{"formula": "Ga₂Au₅Sr", "sg": "Immm, orthorhombic", "xc": "DFT (r2SCAN)", "colour CIELAB (L*)": 87, "colour CIELAB (a*)": -3, "colour CIELAB (b*)": 5, "colour CIELAB (C*)": 6}
{"formula": "Pd₂HfSc", "sg": "Fm3̄m, cubic", "xc": "DFT (r2SCAN)", "colour CIELAB (L*)": 74, "colour CIELAB (a*)": 1, "colour CIELAB (b*)": 35, "colour CIELAB (C*)": 35}
{"formula": "GaPt₄Si", "sg": "P4/mmm, tetragonal", "xc": "DFT (r2SCAN)", "colour CIELAB (L*)": 83, "colour CIELAB (a*)": -4, "colour CIELAB (b*)": 8, "colour CIELAB (C*)": 9}
{"formula": "Ag₂Sc₆CO", "sg": "Fm3̄m, cubic", "xc": "DFT (r2SCAN)", "colour CIELAB (L*)": 73, "colour CIELAB (a*)": -6, "colour CIELAB (b*)": 2, "colour CIELAB (C*)": 6}
{"formula": "Y3Sc2Cu3", "sg": "Immm", "xc": "DFT (r2SCAN)", "colour CIELAB (L*)": 75, "colour CIELAB (a*)": 0.00, "colour CIELAB (b*)": 6, "colour CIELAB (C*)": 6}
{"formula": "Y₄AsS₃", "sg": "I4/mmm, tetragonal", "xc": "DFT (r2SCAN)", "colour CIELAB (L*)": 66, "colour CIELAB (a*)": 37, "colour CIELAB (b*)": 47, "colour CIELAB (C*)": 60}
{"formula": "Ga₅Au₂Sr", "sg": "C2/m, monoclinic", "xc": "DFT (r2SCAN)", "colour CIELAB (L*)": 86, "colour CIELAB (a*)": -1, "colour CIELAB (b*)": 0.00, "colour CIELAB (C*)": 1}
{"formula": "GaMnV₆", "sg": "Pm3̄, cubic", "xc": "DFT (r2SCAN)", "colour CIELAB (L*)": 83, "colour CIELAB (a*)": 0.00, "colour CIELAB (b*)": 7, "colour CIELAB (C*)": 7}
{"formula": "Sn₂ZnIr₂RhY₃", "sg": "Amm2, orthorhombic", "xc": "DFT (r2SCAN)", "colour CIELAB (L*)": 73, "colour CIELAB (a*)": 1, "colour CIELAB (b*)": -5, "colour CIELAB (C*)": 5}
{"formula": "Pd6CuSb", "sg": "P4/mmm", "xc": "DFT (r2SCAN)", "colour CIELAB (L*)": 83, "colour CIELAB (a*)": 1, "colour CIELAB (b*)": 2, "colour CIELAB (C*)": 3}
{"formula": "Rh₃Ba₂", "sg": "Cmce, orthorhombic", "xc": "DFT (r2SCAN)", "colour CIELAB (L*)": 78, "colour CIELAB (a*)": 2, "colour CIELAB (b*)": 3, "colour CIELAB (C*)": 3}
{"formula": "Al₃Cu₂Ba", "sg": "P6/mmm, hexagonal", "xc": "DFT (r2SCAN)", "colour CIELAB (L*)": 85, "colour CIELAB (a*)": -3, "colour CIELAB (b*)": 8, "colour CIELAB (C*)": 9}
{"formula": "GaZnRuCo", "sg": "I4̄m2, tetragonal", "xc": "DFT (r2SCAN)", "colour CIELAB (L*)": 79, "colour CIELAB (a*)": 2, "colour CIELAB (b*)": 7, "colour CIELAB (C*)": 7}
{"formula": "AuAg₅Y₆", "sg": "Cmmm, orthorhombic", "xc": "DFT (r2SCAN)", "colour CIELAB (L*)": 70, "colour CIELAB (a*)": 7, "colour CIELAB (b*)": 10, "colour CIELAB (C*)": 12}
{"formula": "AlInZn₂La₄", "sg": "R3̄m, rhombohedral", "xc": "DFT (r2SCAN)", "colour CIELAB (L*)": 82, "colour CIELAB (a*)": -3, "colour CIELAB (b*)": 0.00, "colour CIELAB (C*)": 3}
{"formula": "Y6CN2S3", "sg": "C2/m", "xc": "DFT (r2SCAN)", "colour CIELAB (L*)": 49, "colour CIELAB (a*)": -11, "colour CIELAB (b*)": -4, "colour CIELAB (C*)": 12}
{"formula": "Pt₂B", "sg": "Fddd, orthorhombic", "xc": "DFT (r2SCAN)", "colour CIELAB (L*)": 80, "colour CIELAB (a*)": 1, "colour CIELAB (b*)": 8, "colour CIELAB (C*)": 8}
{"formula": "FeCu₃S₄", "sg": "P4̄3m, cubic", "xc": "DFT (r2SCAN)", "colour CIELAB (L*)": 61, "colour CIELAB (a*)": 12, "colour CIELAB (b*)": 8, "colour CIELAB (C*)": 15}
{"formula": "In₂Pd₄LaCa", "sg": "P6̄m2, hexagonal", "xc": "DFT (r2SCAN)", "colour CIELAB (L*)": 74, "colour CIELAB (a*)": 12, "colour CIELAB (b*)": 4, "colour CIELAB (C*)": 13}
{"formula": "Hf₂AsPS₂", "sg": "Imm2, orthorhombic", "xc": "DFT (r2SCAN)", "colour CIELAB (L*)": 69, "colour CIELAB (a*)": -4, "colour CIELAB (b*)": -3, "colour CIELAB (C*)": 5}
{"formula": "Ga₄AuCu₃La₂", "sg": "P4̄m2, tetragonal", "xc": "DFT (r2SCAN)", "colour CIELAB (L*)": 79, "colour CIELAB (a*)": 1, "colour CIELAB (b*)": 6, "colour CIELAB (C*)": 6}
{"formula": "IrCoFe", "sg": "I4mm, tetragonal", "xc": "DFT (r2SCAN)", "colour CIELAB (L*)": 79, "colour CIELAB (a*)": 2, "colour CIELAB (b*)": 5, "colour CIELAB (C*)": 6}
{"formula": "AuPtYCa", "sg": "Amm2, orthorhombic", "xc": "DFT (r2SCAN)", "colour CIELAB (L*)": 72, "colour CIELAB (a*)": -1, "colour CIELAB (b*)": -3, "colour CIELAB (C*)": 4}
{"formula": "hcp Pt", "sg": "P6₃/mmc, hexagonal", "xc": "DFT (r2SCAN)", "colour CIELAB (L*)": 88, "colour CIELAB (a*)": 2, "colour CIELAB (b*)": 5, "colour CIELAB (C*)": 6}